First-principles data

Cu2HgSnTe2S2 [C2]
functional: r2SCAN+rVV10
phonon free energy Fph(50 K): 25 meV/atom
phonon free energy Fph(100 K): 19 meV/atom
phonon free energy Fph(200 K): -7 meV/atom
phonon free energy Fph(298 K): -44 meV/atom
phonon free energy Fph(600 K): -199 meV/atom
phonon free energy Fph(1000 K): -466 meV/atom

nickel digermanide [Cmce]
functional: DFT-r2SCAN
phonon free energy Fph(50 K): 29 meV/atom
phonon free energy Fph(100 K): 26 meV/atom
phonon free energy Fph(200 K): 7 meV/atom
phonon free energy Fph(298 K): -23 meV/atom
phonon free energy Fph(600 K): -158 meV/atom
phonon free energy Fph(1000 K): -396 meV/atom

V(CO3)2 [P21/c]
functional: r2SCAN+U
phonon free energy Fph(50 K): 113 meV/atom
phonon free energy Fph(100 K): 112 meV/atom
phonon free energy Fph(200 K): 105 meV/atom
phonon free energy Fph(298 K): 93 meV/atom
phonon free energy Fph(600 K): 29 meV/atom
phonon free energy Fph(1000 K): -105 meV/atom

RbNb2PS10 [Pc]
functional: DFT-r2SCAN
phonon free energy Fph(50 K): 46 meV/atom
phonon free energy Fph(100 K): 42 meV/atom
phonon free energy Fph(200 K): 26 meV/atom
phonon free energy Fph(298 K): 1 meV/atom
phonon free energy Fph(600 K): -116 meV/atom
phonon free energy Fph(1000 K): -330 meV/atom

ZnFeGaO4 [Imma]
functional: r2SCAN+U
phonon free energy Fph(50 K): 67 meV/atom
phonon free energy Fph(100 K): 66 meV/atom
phonon free energy Fph(200 K): 58 meV/atom
phonon free energy Fph(298 K): 44 meV/atom
phonon free energy Fph(600 K): -38 meV/atom
phonon free energy Fph(1000 K): -201 meV/atom

BeAs2 [P21/c]
functional: DFT-r2SCAN
phonon free energy Fph(50 K): 54 meV/atom
phonon free energy Fph(100 K): 51 meV/atom
phonon free energy Fph(200 K): 39 meV/atom
phonon free energy Fph(298 K): 18 meV/atom
phonon free energy Fph(600 K): -84 meV/atom
phonon free energy Fph(1000 K): -276 meV/atom

BGGS [P1]
functional: DFT-r2SCAN
phonon free energy Fph(50 K): 39 meV/atom
phonon free energy Fph(100 K): 35 meV/atom
phonon free energy Fph(200 K): 17 meV/atom
phonon free energy Fph(298 K): -11 meV/atom
phonon free energy Fph(600 K): -137 meV/atom
phonon free energy Fph(1000 K): -363 meV/atom

ZnIrAsO6 [P-31c]
functional: DFT-r2SCAN
phonon free energy Fph(50 K): 72 meV/atom
phonon free energy Fph(100 K): 71 meV/atom
phonon free energy Fph(200 K): 62 meV/atom
phonon free energy Fph(298 K): 47 meV/atom
phonon free energy Fph(600 K): -33 meV/atom
phonon free energy Fph(1000 K): -195 meV/atom

β-trisilicon tetranitride
functional: DFT-r2SCAN
phonon free energy Fph(50 K): 116 meV/atom
phonon free energy Fph(100 K): 116 meV/atom
phonon free energy Fph(200 K): 113 meV/atom
phonon free energy Fph(298 K): 107 meV/atom
phonon free energy Fph(600 K): 61 meV/atom
phonon free energy Fph(1000 K): -49 meV/atom

claudetite II (arsenious oxide)
functional: r2SCAN+rVV10
phonon free energy Fph(50 K): 65 meV/atom
phonon free energy Fph(100 K): 62 meV/atom
phonon free energy Fph(200 K): 49 meV/atom
phonon free energy Fph(298 K): 28 meV/atom
phonon free energy Fph(600 K): -70 meV/atom
phonon free energy Fph(1000 K): -256 meV/atom

cadmium metavanadate [C2/m]
functional: DFT-r2SCAN
phonon free energy Fph(50 K): 72 meV/atom
phonon free energy Fph(100 K): 71 meV/atom
phonon free energy Fph(200 K): 60 meV/atom
phonon free energy Fph(298 K): 43 meV/atom
phonon free energy Fph(600 K): -46 meV/atom
phonon free energy Fph(1000 K): -217 meV/atom

ZnCoO3 [C2/c]
functional: r2SCAN+U
phonon free energy Fph(50 K): 74 meV/atom
phonon free energy Fph(100 K): 73 meV/atom
phonon free energy Fph(200 K): 65 meV/atom
phonon free energy Fph(298 K): 51 meV/atom
phonon free energy Fph(600 K): -26 meV/atom
phonon free energy Fph(1000 K): -183 meV/atom

ZrTa2N [P4/nmm]
functional: DFT-r2SCAN
phonon free energy Fph(50 K): 43 meV/atom
phonon free energy Fph(100 K): 40 meV/atom
phonon free energy Fph(200 K): 24 meV/atom
phonon free energy Fph(298 K): -1 meV/atom
phonon free energy Fph(600 K): -119 meV/atom
phonon free energy Fph(1000 K): -333 meV/atom

Sr6YMn(BO3)6 [P-1]
functional: r2SCAN+U
phonon free energy Fph(50 K): 87 meV/atom
phonon free energy Fph(100 K): 86 meV/atom
phonon free energy Fph(200 K): 76 meV/atom
phonon free energy Fph(298 K): 60 meV/atom
phonon free energy Fph(600 K): -21 meV/atom
phonon free energy Fph(1000 K): -181 meV/atom

Cd2SnGeAs4 [I-4]
functional: r2SCAN+rVV10
phonon free energy Fph(50 K): 27 meV/atom
phonon free energy Fph(100 K): 21 meV/atom
phonon free energy Fph(200 K): -2 meV/atom
phonon free energy Fph(298 K): -37 meV/atom
phonon free energy Fph(600 K): -185 meV/atom
phonon free energy Fph(1000 K): -442 meV/atom

Li4PbSnO6 [C2]
functional: DFT-r2SCAN
phonon free energy Fph(50 K): 59 meV/atom
phonon free energy Fph(100 K): 58 meV/atom
phonon free energy Fph(200 K): 48 meV/atom
phonon free energy Fph(298 K): 30 meV/atom
phonon free energy Fph(600 K): -61 meV/atom
phonon free energy Fph(1000 K): -239 meV/atom

diterbium trisulfide [Pnma]
functional: DFT-r2SCAN
phonon free energy Fph(50 K): 34 meV/atom
phonon free energy Fph(100 K): 31 meV/atom
phonon free energy Fph(200 K): 13 meV/atom
phonon free energy Fph(298 K): -15 meV/atom
phonon free energy Fph(600 K): -143 meV/atom
phonon free energy Fph(1000 K): -373 meV/atom

Co3InN [Pm-3m]
functional: DFT-r2SCAN
phonon free energy Fph(50 K): 48 meV/atom
phonon free energy Fph(100 K): 46 meV/atom
phonon free energy Fph(200 K): 33 meV/atom
phonon free energy Fph(298 K): 11 meV/atom
phonon free energy Fph(600 K): -96 meV/atom
phonon free energy Fph(1000 K): -296 meV/atom

MnRhTeO6 [P-31c]
functional: r2SCAN+U
phonon free energy Fph(50 K): 70 meV/atom
phonon free energy Fph(100 K): 69 meV/atom
phonon free energy Fph(200 K): 61 meV/atom
phonon free energy Fph(298 K): 46 meV/atom
phonon free energy Fph(600 K): -34 meV/atom
phonon free energy Fph(1000 K): -196 meV/atom

Rb2PoSe4 [C2/m]
functional: r2SCAN+rVV10
phonon free energy Fph(50 K): 17 meV/atom
phonon free energy Fph(100 K): 9 meV/atom
phonon free energy Fph(200 K): -23 meV/atom
phonon free energy Fph(298 K): -66 meV/atom
phonon free energy Fph(600 K): -243 meV/atom
phonon free energy Fph(1000 K): -538 meV/atom

Cs2Pt3Se4 [Fmmm]
functional: r2SCAN+rVV10
phonon free energy Fph(50 K): 21 meV/atom
phonon free energy Fph(100 K): 14 meV/atom
phonon free energy Fph(200 K): -14 meV/atom
phonon free energy Fph(298 K): -54 meV/atom
phonon free energy Fph(600 K): -219 meV/atom
phonon free energy Fph(1000 K): -499 meV/atom

CaCuGe2O6 [P21/c]
functional: DFT-r2SCAN
phonon free energy Fph(50 K): 70 meV/atom
phonon free energy Fph(100 K): 69 meV/atom
phonon free energy Fph(200 K): 60 meV/atom
phonon free energy Fph(298 K): 44 meV/atom
phonon free energy Fph(600 K): -40 meV/atom
phonon free energy Fph(1000 K): -206 meV/atom

KEuPdO3 [C2/m]
functional: DFT-r2SCAN
phonon free energy Fph(50 K): 48 meV/atom
phonon free energy Fph(100 K): 45 meV/atom
phonon free energy Fph(200 K): 31 meV/atom
phonon free energy Fph(298 K): 8 meV/atom
phonon free energy Fph(600 K): -102 meV/atom
phonon free energy Fph(1000 K): -306 meV/atom

Sc2Rh4ZnGa [P4/mmm]
functional: DFT-r2SCAN
phonon free energy Fph(50 K): 32 meV/atom
phonon free energy Fph(100 K): 29 meV/atom
phonon free energy Fph(200 K): 12 meV/atom
phonon free energy Fph(298 K): -16 meV/atom
phonon free energy Fph(600 K): -145 meV/atom
phonon free energy Fph(1000 K): -374 meV/atom